Calculated properties

Calculations on SrAg2RuF8 (P2/m) with DFT-r2SCAN yield an EFG Vzz (Ag) of 8.83 ×10²¹ V/m², an EFG asymmetry parameter η at the Ag site of 0.03, an EFG Vzz (Sr) of -7.14 ×10²¹ V/m², an EFG asymmetry parameter η at the Sr site of 0.74, an absolute value of the nuclear quadrupole coupling constant of strontium of 52.6 MHz and a highest Sr NQR frequency of 8.38 MHz.
Calculations on AcBeBrF4 (C2/m) with DFT-r2SCAN yield an EFG Vzz (Be) of 0.24 ×10²¹ V/m², an EFG asymmetry parameter η at the Be site of 0.75, an absolute value of the nuclear quadrupole coupling constant of beryllium of 0.306 MHz, a highest Be NQR frequency of 0.166 MHz, an EFG Vzz (Ac) of 12.9 ×10²¹ V/m² and an EFG asymmetry parameter η at the Ac site of 0.73.
Calculations on InCrTeO6 (P-31c) with r2SCAN+U yield an EFG Vzz (In) of -1.10 ×10²¹ V/m², an EFG asymmetry parameter η at the In site of 0.01, an absolute value of the nuclear quadrupole coupling constant of indium of 20.5 MHz, a highest In NQR frequency of 3.42 MHz, an EFG Vzz (Cr) of 0.78 ×10²¹ V/m² and an EFG asymmetry parameter η at the Cr site of 0.03.
Calculations on HfMn (Fd-3m) with DFT-r2SCAN yield an EFG Vzz (Hf) of -18.4 ×10²¹ V/m², an EFG asymmetry parameter η at the Hf site of 0.81, an absolute value of the nuclear quadrupole coupling constant of hafnium of 1499 MHz and a highest Hf NQR frequency of 299 MHz.
Calculations on CuCrHfS4 (Cm) with DFT-r2SCAN yield an EFG Vzz (Cu) of -3.20 ×10²¹ V/m², an EFG asymmetry parameter η at the Cu site of 0.00, an absolute value of the nuclear quadrupole coupling constant of copper of 17.0 MHz, a highest Cu NQR frequency of 8.51 MHz, an EFG Vzz (Cr) of -1.90 ×10²¹ V/m² and an EFG asymmetry parameter η at the Cr site of 0.31.
Calculations on FrGaSeS (P-1) with r2SCAN+rVV10 yield an EFG Vzz (Se) of -22.5 ×10²¹ V/m², an EFG asymmetry parameter η at the Se site of 0.32, an EFG Vzz (S) of -9.87 ×10²¹ V/m², an EFG asymmetry parameter η at the S site of 0.40, an absolute value of the nuclear quadrupole coupling constant of sulfur of 16.6 MHz and a highest S NQR frequency of 8.50 MHz.
With DFT-r2SCAN, we obtain for Tl2Ag2NpS4 (C2/m) an EFG Vzz (Tl) of -5.73 ×10²¹ V/m², an EFG asymmetry parameter η at the Tl site of 0.02, an EFG Vzz (Ag) of 1.54 ×10²¹ V/m² and an EFG asymmetry parameter η at the Ag site of 0.82.
With r2SCAN+rVV10, we obtain for Tl2U2SnSe6 (C2/m) an EFG Vzz (Tl) of -5.18 ×10²¹ V/m², an EFG asymmetry parameter η at the Tl site of 0.01, an EFG Vzz (Sn) of -1.72 ×10²¹ V/m² and an EFG asymmetry parameter η at the Sn site of 0.10.
With DFT-r2SCAN, we obtain for Sr2Ir2Ge (C2/c) an EFG Vzz (Sr) of 11.7 ×10²¹ V/m², an EFG asymmetry parameter η at the Sr site of 0.78, an absolute value of the nuclear quadrupole coupling constant of strontium of 86.1 MHz, a highest Sr NQR frequency of 13.6 MHz, an EFG Vzz (Ge) of -10.3 ×10²¹ V/m² and an EFG asymmetry parameter η at the Ge site of 0.39.
With DFT-r2SCAN, we obtain for Sc4GaSnN (Cmcm) an EFG Vzz (Ga) of -1.79 ×10²¹ V/m², an EFG asymmetry parameter η at the Ga site of 0.00, an absolute value of the nuclear quadrupole coupling constant of gallium of 7.40 MHz, a highest Ga NQR frequency of 3.70 MHz, an EFG Vzz (Sn) of -4.56 ×10²¹ V/m² and an EFG asymmetry parameter η at the Sn site of 0.17.
Calculations on RbCaLaBr6 (P-31c) with r2SCAN+rVV10 yield an EFG Vzz (Rb) of 0.53 ×10²¹ V/m², an EFG asymmetry parameter η at the Rb site of 0.00, an absolute value of the nuclear quadrupole coupling constant of rubidium of 1.72 MHz, a highest Rb NQR frequency of 0.861 MHz, an EFG Vzz (Ca) of -0.116 ×10²¹ V/m² and an EFG asymmetry parameter η at the Ca site of 0.00.
Calculations on Ba2GeTe5 (Cm) with r2SCAN+rVV10 yield an EFG Vzz (Ba) of 2.52 ×10²¹ V/m², an EFG asymmetry parameter η at the Ba site of 0.74, an absolute value of the nuclear quadrupole coupling constant of barium of 14.4 MHz, a highest Ba NQR frequency of 7.81 MHz, an EFG Vzz (Ge) of 7.61 ×10²¹ V/m² and an EFG asymmetry parameter η at the Ge site of 0.34.
With DFT-r2SCAN, we obtain for Ag3Bi3NpS8 (R-3m) an EFG Vzz (Ag) of -1.35 ×10²¹ V/m², an EFG asymmetry parameter η at the Ag site of 0.64, an EFG Vzz (Bi) of -3.78 ×10²¹ V/m², an EFG asymmetry parameter η at the Bi site of 0.37, an absolute value of the nuclear quadrupole coupling constant of bismuth of 38.6 MHz and a highest Bi NQR frequency of 6.35 MHz.
With DFT-r2SCAN, we obtain for K3BaAc2O6 (C2/m) an EFG Vzz (Ba) of 14.9 ×10²¹ V/m², an EFG asymmetry parameter η at the Ba site of 0.24, an absolute value of the nuclear quadrupole coupling constant of barium of 85.0 MHz, a highest Ba NQR frequency of 42.9 MHz, an EFG Vzz (Ac) of 44.7 ×10²¹ V/m² and an EFG asymmetry parameter η at the Ac site of 0.16.
Calculations on BiCu2AlS4 (I-42m) with DFT-r2SCAN yield an EFG Vzz (Bi) of 20.9 ×10²¹ V/m², an EFG asymmetry parameter η at the Bi site of 0.00, an absolute value of the nuclear quadrupole coupling constant of bismuth of 213 MHz, a highest Bi NQR frequency of 35.5 MHz, an EFG Vzz (Cu) of 0.42 ×10²¹ V/m² and an EFG asymmetry parameter η at the Cu site of 0.00.
With DFT-r2SCAN, we obtain for La2Cu3Zn4Al (P-4m2) an EFG Vzz (La) of -4.11 ×10²¹ V/m², an EFG asymmetry parameter η at the La site of 0.88, an absolute value of the nuclear quadrupole coupling constant of lanthanum of 20.5 MHz, a highest La NQR frequency of 4.02 MHz, an EFG Vzz (Al) of -1.73 ×10²¹ V/m² and an EFG asymmetry parameter η at the Al site of 0.00.
With DFT-r2SCAN, we obtain for V12MoAu3 (Pmmm) an EFG Vzz (Mo) of -1.25 ×10²¹ V/m², an EFG asymmetry parameter η at the Mo site of 0.65, an absolute value of the nuclear quadrupole coupling constant of molybdenum of 0.663 MHz and a highest Mo NQR frequency of 0.186 MHz.
With DFT-r2SCAN, we obtain for Zr5Si (Cmmm) an EFG Vzz (Si) of -0.32 ×10²¹ V/m² and an EFG asymmetry parameter η at the Si site of 0.45.
With DFT-r2SCAN, we obtain for Sc2Pd (Pnma) an EFG Vzz (Pd) of 6.64 ×10²¹ V/m², an EFG asymmetry parameter η at the Pd site of 0.58, an absolute value of the nuclear quadrupole coupling constant of palladium of 106 MHz and a highest Pd NQR frequency of 30.0 MHz.
With r2SCAN+rVV10, we obtain for Cs4Au2HI (Cmcm) an EFG Vzz (H) of -0.037 ×10²¹ V/m², an absolute value of the nuclear quadrupole coupling constant of hydrogen of 0.0025 MHz, a highest H NQR frequency of 0.0019 MHz, an EFG Vzz (I) of 2.77 ×10²¹ V/m² and an EFG asymmetry parameter η at the I site of 0.79.
With DFT-r2SCAN, we obtain for W2Cr (I4/mmm) an EFG Vzz (W) of 0.05 ×10²¹ V/m², an EFG asymmetry parameter η at the W site of 0.00, an EFG Vzz (Cr) of -0.17 ×10²¹ V/m², an EFG asymmetry parameter η at the Cr site of 0.00, an absolute value of the nuclear quadrupole coupling constant of chromium of 0.634 MHz and a highest Cr NQR frequency of 0.317 MHz.
With DFT-r2SCAN, we obtain for CsPaUO6 (Imma) an EFG Vzz (Cs) of 0.25 ×10²¹ V/m², an EFG asymmetry parameter η at the Cs site of 0.18, an absolute value of the nuclear quadrupole coupling constant of cesium of 0.021 MHz, a highest Cs NQR frequency of 0.004 MHz, an EFG Vzz (Pa) of 9.43 ×10²¹ V/m² and an EFG asymmetry parameter η at the Pa site of 0.82.
Calculations on Sc5CoZn4 (P4/mmm) with DFT-r2SCAN yield an EFG Vzz (Co) of 0.28 ×10²¹ V/m², an EFG asymmetry parameter η at the Co site of 0.00, an absolute value of the nuclear quadrupole coupling constant of cobalt of 2.80 MHz and a highest Co NQR frequency of 0.599 MHz.
With DFT-r2SCAN, we obtain for alpha-BaAl2Ge2 an EFG Vzz (Ba) of -3.87 ×10²¹ V/m², an EFG asymmetry parameter η at the Ba site of 0.63, an absolute value of the nuclear quadrupole coupling constant of barium of 22.1 MHz and a highest Ba NQR frequency of 11.8 MHz.
Calculations on CuAg8Ga2 (C2/m) with DFT-r2SCAN yield an EFG Vzz (Cu) of 0.55 ×10²¹ V/m², an EFG asymmetry parameter η at the Cu site of 0.42, an absolute value of the nuclear quadrupole coupling constant of copper of 2.94 MHz, a highest Cu NQR frequency of 1.51 MHz, an EFG Vzz (Ga) of -2.26 ×10²¹ V/m² and an EFG asymmetry parameter η at the Ga site of 0.07.
With r2SCAN+rVV10, we obtain for Tl2InPaCl8 (P2/m) an EFG Vzz (Pa) of 28.1 ×10²¹ V/m² and an EFG asymmetry parameter η at the Pa site of 0.26.
With DFT-r2SCAN, we obtain for Sc2VGaN (P4/mmm) an EFG Vzz (Sc) of -7.43 ×10²¹ V/m², an EFG asymmetry parameter η at the Sc site of 0.27, an absolute value of the nuclear quadrupole coupling constant of scandium of 39.5 MHz, a highest Sc NQR frequency of 8.41 MHz, an EFG Vzz (V) of -11.4 ×10²¹ V/m² and an EFG asymmetry parameter η at the V site of 0.00.
Calculations on Cs3KAg2H6 (P-3m1) with r2SCAN+rVV10 yield an EFG Vzz (H) of 0.65 ×10²¹ V/m², an EFG asymmetry parameter η at the H site of 0.16, an absolute value of the nuclear quadrupole coupling constant of hydrogen of 0.045 MHz and a highest H NQR frequency of 0.036 MHz.
With DFT-r2SCAN, we obtain for RbNaCuF6 (Ima2) an EFG Vzz (Rb) of -3.26 ×10²¹ V/m², an EFG asymmetry parameter η at the Rb site of 0.83, an absolute value of the nuclear quadrupole coupling constant of rubidium of 10.5 MHz, a highest Rb NQR frequency of 5.85 MHz, an EFG Vzz (Na) of -2.11 ×10²¹ V/m² and an EFG asymmetry parameter η at the Na site of 0.37.
With r2SCAN+rVV10, we obtain for MgSiS3 (P21/m) an EFG Vzz (Mg) of 1.90 ×10²¹ V/m², an EFG asymmetry parameter η at the Mg site of 0.19, an absolute value of the nuclear quadrupole coupling constant of magnesium of 9.13 MHz, a highest Mg NQR frequency of 2.72 MHz, an EFG Vzz (Si) of -3.16 ×10²¹ V/m² and an EFG asymmetry parameter η at the Si site of 0.12.
Calculations on Ce4RuPt3 (Pmm2) with DFT-r2SCAN yield an EFG Vzz (Ru) of 9.69 ×10²¹ V/m², an EFG asymmetry parameter η at the Ru site of 0.87, an absolute value of the nuclear quadrupole coupling constant of ruthenium of 108 MHz and a highest Ru NQR frequency of 29.1 MHz.
Calculations on TbDyCu2O2Se2 (P4mm) with DFT-r2SCAN yield an EFG Vzz (Cu) of -0.57 ×10²¹ V/m², an EFG asymmetry parameter η at the Cu site of 0.32, an absolute value of the nuclear quadrupole coupling constant of copper of 3.01 MHz, a highest Cu NQR frequency of 1.53 MHz, an EFG Vzz (O) of 0.88 ×10²¹ V/m² and an EFG asymmetry parameter η at the O site of 0.15.